Computed values

We ran DFT (r2SCAN) on Sc$_{3}$In$_{5}$ in Cmmm and found that its elastic stiffness C11 is 111 GPa, its elastic stiffness C12 is 53.8 GPa, its elastic stiffness C13 is 46.9 GPa, its elastic stiffness C22 is 117 GPa, its elastic stiffness C23 is 42.0 GPa and its elastic stiffness C33 is 115 GPa.
We ran PBEsol + SOC on Sr$_{2}$Sn$_{2}$AsP in P4mm and found that its Δ$_{SC}$ is 0.086 meV, its London penetration depth λ$_{L}$ is 60 nm, its ξ is 1300 nm, its electronic heat capacity coefficient renormalised by electron-phonon coupling is 5.9 mJ/(K² mol of formula units), its total DOS at the Fermi level (both spins) is 0.28 per eV per atom and its plasma frequency ω$_{p}$ is 4.0 eV.
We ran DFT (r2SCAN) on amorphous SiO2/largely crystalline HfO2 with an oxide layer of 50% Nb and 50% Tm (remark: a learned potential made the glass) and found that its threshold voltage shift is -0.153 V, its increase in total thickness (Δd) is 2.942 Å and its relative energy per cation (crystalline oxide = 0) is 0.077 eV.
We ran r2SCAN+rVV10 on Ga$_{0.17}$Ge$_{0.26}$As$_{0.26}$Se$_{0.31}$ glass (remark: a learned potential made the glass; this method failed its lab check; its conductivities tend to be low) and found that its AF thermal conductivity at 600 K is 0.235 W/mK.
When NaAg$_{2}$AcF$_{8}$ in I422 is calculated with DFT (r2SCAN), the mean atoms-in-molecules (AIM) basin volume for Na is 8.6 Å3, the mean atoms-in-molecules (AIM) basin volume for Ag is 16.2 Å3, the mean atoms-in-molecules (AIM) basin volume for Ac is 20.8 Å3 and the mean atoms-in-molecules (AIM) basin volume for F is 14.8 Å3.
We ran DFT (r2SCAN) on Mg$_{3}$Au$_{5}$ in Cmmm and found that its incompressibility is 106 GPa.
When TbTiO$_{3}$F in P2$_{1}$/c is calculated with HSEsol, the atomic volume is 11.6 Å^3/atom.
We ran DFT (r2SCAN) on TiRuZn in I4mm and found that its shear modulus of elasticity is 91.0 GPa, its modulus of elasticity is 233 GPa, its negative ratio of transverse to axial strain is 0.28, its crystal density is 8.27 g/cm3, its K is 174 GPa and its A^U is 0.44.
When Cs$_{2}$HfI$_{5}$Cl in I4mm is calculated with r2SCAN+rVV10, the formation energy relative to the convex hull is 11 meV atom⁻¹, the cohesive energy E$_{c}$ is 3.48 eV atom⁻¹, the crystal density is 4.93 g/cm3 and the formation enthalpy with spin-orbit coupling is -1.594 eV atom⁻¹.
We ran r2SCAN+rVV10 on BiGaO$_{3}$(100) (Pcca) with a zinc diphosphide (001) (P4$_{3}$2$_{1}$2) overlayer and found that its work of separation W$_{sep}$ is 0.98 J/m2, its shortest interatomic distance across the interface is 2.01 Å and its interfacial dipole is 1.01 eV.
We ran DFT (r2SCAN) on Mo$_{3}$Tc$_{2}$Si$_{3}$ in Ibam and found that its shear modulus of elasticity is 116 GPa and its modulus of elasticity is 303 GPa.
We ran r2SCAN+U, at the ground state's structure on Y6MgSi2S14 in P3 and found that its Ce(III) 5d level depth below E$_{C}$ (est.) is 0.25 eV.
We ran DFT (r2SCAN) on double perovskite Sr$_{2}$LaBiO$_{6}$ and found that its mean atoms-in-molecules (AIM) basin volume for Sr is 17.3 Å3, its mean atoms-in-molecules (AIM) basin volume for La is 18.2 Å3, its mean atoms-in-molecules (AIM) basin volume for Bi is 12.6 Å3 and its mean atoms-in-molecules (AIM) basin volume for O is 15.6 Å3.
We ran DFT (r2SCAN) on Mg$_{6}$CuIn in I4/mmm and found that its principal component of the electric field gradient at the copper site is 0.94 ×10²¹ V/m², its (V$_{xx}$ − V$_{yy}$)/V$_{zz}$ at the Cu site is 0.00, its size of the Cu NMR quadrupolar coupling C$_{Q}$ is 4.98 MHz, its highest nuclear quadrupole resonance frequency of copper is 2.49 MHz, its principal component of the electric field gradient at the indium site is -1.08 ×10²¹ V/m² and its (V$_{xx}$ − V$_{yy}$)/V$_{zz}$ at the In site is 0.00.
We ran r2SCAN and r2SCAN+rVV10 on SiSeS in Ima2 and found that its maximum Pockels coefficient r$_{max}$ is 0.45 pm/V, its maximum electro-optic figure of merit n³r is 3.29 pm/V and its maximum n³r/ε with ε along the applied field is 0.79 pm/V.
We ran DFT (PBEsol) on Y$_{3}$PtGa$_{3}$Si$_{2}$ in P$\bar{6}$2m and found that its calculated band gap is 0.00 eV.
When NiPd$_{2}$Pt in P4mm is calculated with DFT (r2SCAN), the ħω_p (intraband, unscreened) is 6.56 eV, the minimum unscreened ħω_p over polarizations is 5.83 eV, the −ε$_{1}$/ε$_{2}$ at 633 nm is 1.0, the opaque-surface solar absorptance α$_{sol}$ is 24 %, the visible light transmittance of a 10 nm film is 23 % and the hyperbolic window width is 0.00 eV.
When MgTiRhIr in F-43m is calculated with DFT (r2SCAN), the ħω_p (intraband, unscreened) is 1.72 eV, the lowest plasmon energy is 16.54 eV, the opaque-surface solar absorptance α$_{sol}$ is 42 %, the visible light transmittance of a 10 nm film is 24 % and the mean imaginary part of the interband dielectric function from 800 to 2500 nm is 55.
When Hf$_{4}$MoN$_{3}$ in P6$_{3}$/mmc is calculated with DFT (r2SCAN), the formation energy is -1.43 eV atom⁻¹.
We ran DFT (r2SCAN) on MgZr$_{2}$Al$_{3}$ in R$\bar{3}$m and found that its N_4d(E$_{F}$) of Zr in states/(eV·Zr atom) is 1.10 and its N_3p(E$_{F}$) of Al in states/(eV·Al atom) is 0.092.
We ran r2SCAN+rVV10 on Cs$_{4}$Ce$_{3}$NdS$_{8}$ in R$\bar{3}$m and found that its μ_Ce (excl. Nd 4f moments) is 0.99 μ_B.
When SrNi4B in P6/mmm is calculated with DFT (r2SCAN), the intensity reflection coefficient at 450 nm is 51 %, the intensity reflection coefficient at 550 nm is 54 %, the intensity reflection coefficient at 633 nm is 55 % and the intensity reflection coefficient at 650 nm is 56 %.
We ran DFT (r2SCAN) on the (40-1) surface of Li2ZnF4 in C2/m and found that its surface energy γ is 0.41 J/m2.
We ran r2SCAN+rVV10 on LaGaBi2 in P6/mmm (remark: without LO-TO splitting) and found that its maximum zone-center phonon frequency (no LO-TO splitting) is 256 cm⁻¹.
We ran HISS+SOC on the (11-20) surface of BaSrF2 in R-3m (4.4 Å film) (remark: doubtful: it includes the strain energy of another functional's geometry) and found that its surface energy γ is 0.35 J/m2.
When Sc$_{2}$S$_{3}$ in R$\bar{3}$ is calculated with r2SCAN shifted to the HSE06 gap, the long-wavelength limit of the optical refractive index n$_{∞}$ is 2.56, the high-frequency relative permittivity is 6.58, the index of refraction n for 589 nm light is 2.80, the birefringence in the long-wavelength limit is 0.047, the double refraction for 589 nm light is 0.045 and the energy at which direct absorption first reaches 1 per micrometre is 2.92 eV.
When Ca$_{3}$IrCu in Pmmn is calculated with DFT (r2SCAN), the wavelength of the reflectance dip is 430 nm and the R at the reflectance dip is 42 %.
When La$_{3}$Y$_{2}$LuO$_{9}$ in P3m1 is calculated with HSE06+BSE, the n at 589 nm including e–h interaction is 2.151.
When Ag$_{2}$GaBi in R$\bar{3}$m is calculated with DFT (r2SCAN), the atomic volume is 21.7 Å^3/atom.
We ran HSE06+D3(BJ) on ZrTiSe2Te2 in P3m1 (-0.5% uniaxial strain along [11-20]) and found that its DOS within ~0.2 eV of E$_{F}$ is 0.211 states/eV per atom, its strain-induced change in total energy is 0.191 meV atom⁻¹ and its axial stress under uniaxial loading (tensile positive) is -0.496 GPa.
When Cu2PtAl3 in Cmmm is calculated with DFT-LDA, the atomic volume is 13.2 Å^3/atom.
We ran DFT (r2SCAN) on Ga2TeSeCl2 in P21 and found that its incompressibility is 15 GPa.